PdTb₂BaO₅ in P4/mbm, no. 127
functional: DFT-r2SCAN
unit cell volume: 251.6 Å³
number of atoms in the cell: 18
volume per atom: 13.98 Å³